DFT results

## Ba₂FGdO₃ in P4/nmm
r2SCAN meta-GGA results
unit-cell volume (14 atoms): 267.7 Å³

## CaWO4 in I41/a
HSE06+D3 results
volume of the unit cell (Z = 4): 303.8 Å³

## AsBGa₃PSb₂ in Pm
DFT-LDA results
unit cell volume: 171.3 Å³
number of formula units Z: 1

## CuTa₅ in P2/m
r2SCAN meta-GGA results
volume of the conventional unit cell: 102.6 Å³
number of formula units Z: 1

## SrPt2In2 in I4/mmm
PET-OMat-S (machine-learned potential) results
conventional cell volume (Z = 2): 237.7 Å³
volume per atom: 23.77 Å³

## Pt₃RhSi₈ in Pm3̄m
r2SCAN meta-GGA results
volume of the unit cell (12 atoms): 187.8 Å³

## Ga3Al3Sb2N4 in Cm
PET-OMat-S (machine-learned potential) results
conventional cell volume (24 atoms): 371.8 Å³

## Hg₄SSe₃ in R3m
Stillinger-Weber (force field) results
unit cell volume (hexagonal axes): 656.1 Å³
number of formula units Z: 3

## Br in Cmcm
r2SCAN+D3 results
unit cell volume: 255.3 Å³
number of atoms in the cell: 8

## Ag₂LaSn₂Sr in P3̄m1
SevenNet-0 (machine-learned potential) results
cell volume V: 168.6 Å³
number of formula units Z: 1

## C₁₂H₈Br₂AuN₄ in P1̄
rVV10 results
cell volume V: 340.5 Å³
number of formula units Z: 1

## CoCuPd₂Sn₄ in P3m1
DFT (PBEsol) results
volume of the unit cell: 148.1 Å³
number of atoms in the cell: 8